Simulation summary

formula & symmetry & theory & result \\
\hline
Au2InGe & R-3m & r2SCAN & electrons per atom (filled shells, Ge 4s) 1.7; band centre from the Fermi level (filled shells, Ge 4s) -8.24 eV; electrons per atom (filled shells, Ge 4p) 2.6; band centre from the Fermi level (filled shells, Ge 4p) -3.80 eV \\
Cl5K2Pr & #62 & r²SCAN+rVV10 & electrons per atom (filled shells, K 3p) 6.0; band centre from the valence band top (filled shells, K 3p) -10.96 eV; electrons per atom (filled shells, Pr 5d) 1.6; electrons per atom (filled shells, Cl 3p) 5.6; band centre from the valence band top (filled shells, Cl 3p) -1.07 eV \\
La2MnPd3Sb4 & #115 & r2SCAN & electrons per atom (filled shells, Pd 4d) 9.4; band centre from the Fermi level (filled shells, Pd 4d) -3.52 eV; electrons per atom (filled shells, Sb 5s) 1.6; band centre from the Fermi level (filled shells, Sb 5s) -9.97 eV; electrons per atom (filled shells, Sb 5p) 3.6; band centre from the Fermi level (filled shells, Sb 5p) -3.62 eV \\
BaBe2H6 & #15 & r2SCAN & electrons per atom (filled shells, Ba 5p) 6.0; band centre from the valence band top (filled shells, Ba 5p) -11.72 eV; electrons per atom (filled shells, H 1s) 1.2; band centre from the valence band top (filled shells, H 1s) -2.52 eV \\